DFT results

1. Rb2LiIrCl6 (P-3m1, no. 164): HSE06 computed smallest direct band-gap energy Eg,dir 3.48 eV, computed fundamental gap including spin–orbit effects 3.36 eV, computed spin-orbit-corrected direct band-gap energy 3.36 eV
2. Hf2NbAg (P4/mmm, no. 123): r²SCAN plasma frequency ωp 4.98 eV, rms Fermi velocity ⟨v_F²⟩^(1/2) 4.57 ×10⁵ m/s, ρλ 9.42 ×10⁻¹⁶ Ω m², smallest intraband plasma frequency 4.23 eV, largest principal plasma frequency 5.31 eV, best-axis ρλ 8.24 ×10⁻¹⁶ Ω m²
3. Ba2GaAsO (P21/m, no. 11), T = 600 K: r2SCAN+rVV10 κL ∥ a (within one 100 nm grain) 0.64 W/m·K, intragrain lattice thermal conductivity along b for a grain size of 100 nm 0.91 W/m·K, κL ∥ c (within one 100 nm grain) 0.62 W/m·K
4. VRu2Pt (P4/mmm, no. 123): r²SCAN shear modulus 180 GPa, Young's modulus 450 GPa, Poisson ratio 0.25, crystallographic density Dx 13.5 g cm⁻³, hydrostatic bulk modulus 300 GPa, elastic anisotropy (universal index) 0.52